Simulation summary

Q: What does MACE-MPA-0 (machine-learned potential) give for Au1 Cu1 Pd1 Sn1 in I-4m2?
A: The conventional cell volume (Z = 2) is 133.6 Å³.

Q: What does PBEsol give for Ba4SrTe5 in I4/mmm?
A: The conventional cell volume (20 atoms) is 814.9 Å³.

Task: estimate the GFN1-xTB (tight binding) result for 2H-SiGe.
Answer: conventional cell volume 92.63 Å³, number of formula units Z 2 and volume per atom 23.16 Å³

Q: What does r2SCAN give for Pb1 Se2 Ta1 in P-6m2?
A: The conventional cell volume (4 atoms) is 93.72 Å³.

Q: What does PBEsol give for Au5 Bi1 F8 in C2/m?
A: The conventional cell volume is 447.4 Å³ and the number of formula units Z is 2.

Task: estimate the r2SCAN+rVV10 result for As1 In3 Te3 in Cm.
Answer: conventional cell volume (Z = 2) 469.3 Å³

Task: estimate the SevenNet-l3i5 (machine-learned potential) result for HfZrGe2O8 in I-4.
Answer: conventional cell volume 257.0 Å³ and number of formula units Z 2

Q: What does LDA give for Mo1 S1 Se1 in P-6m2?
A: The conventional cell volume is 109.1 Å³ and the number of atoms in the cell is 6.

Q: What does r2SCAN give for Ba1 Na1 Sb1 in P-62m?
A: The conventional cell volume is 319.9 Å³ and the number of atoms in the cell is 9.

Q: What does SevenNet-0 (machine-learned potential) give for Al2 O6 Pb1 Sr1 in R32?
A: The conventional cell volume (hexagonal axes, 30 atoms) is 331.4 Å³.

Task: estimate the r2SCAN+rVV10 result for C12H12Fe2O8S2 in P-1.
Answer: conventional cell volume 825.1 Å³, number of formula units Z 2 and volume per atom 11.46 Å³

Q: What does PBE0 give for potassium borofluoride in R3m?
A: The conventional cell volume (hexagonal axes) is 269.6 Å³ and the number of formula units Z is 3.

Task: estimate the PBE result for Cl6 Cs2 Li1 Sc1 in R-3m.
Answer: conventional cell volume (hexagonal axes, 60 atoms) 1744 Å³

Task: estimate the r2SCAN result for F2 Mg1 O2 Ra2 in I4/mmm.
Answer: conventional cell volume 242.2 Å³ and number of atoms in the cell 14

Task: estimate the PET-OMAD-S (machine-learned potential) result for S1 Se1 Sn1 in Imma.
Answer: conventional cell volume (Z = 8) 586.9 Å³

Q: What does r2SCAN+rVV10 give for Sc2BiTe in P-6m2?
A: The conventional cell volume is 105.6 Å³ and the number of formula units Z is 1.

Task: estimate the r2SCAN+D3(BJ) result for Pt1 S4 Ti1 in P-3m1.
Answer: conventional cell volume 229.3 Å³ and number of formula units Z 2

Task: estimate the PBE+D3(BJ) result for Hf1 Pt1 S2 Se2 in P3m1.
Answer: conventional cell volume (6 atoms) 131.7 Å³ and volume per atom 21.96 Å³

Q: What does r2SCAN+rVV10 give for Cd1 Cu2 Ga2 Hg3 Mg2 Te10 in C2?
A: The conventional cell volume is 3732 Å³ and the number of atoms in the cell is 120.

Task: estimate the r2SCAN result for W4CoC2P2 in P-4m2.
Answer: conventional cell volume 109.0 Å³, number of formula units Z 1 and volume per atom 12.11 Å³

Q: What does r2SCAN+rVV10 give for Au2 Bi1 Te1 in R-3m?
A: The conventional cell volume (hexagonal axes) is 292.4 Å³ and the number of atoms in the cell is 12.

Task: estimate the PBEsol result for Ga5NP2As2 in R3m.
Answer: conventional cell volume (hexagonal axes, 30 atoms) 578.8 Å³ and volume per atom 19.29 Å³

Task: estimate the PBEsol result for Cr1 Ta3 in Fm-3m.
Answer: conventional cell volume (16 atoms) 256.3 Å³

Task: estimate the HSE06 result for In4NP2As in Cm.
Answer: conventional cell volume (Z = 2) 374.0 Å³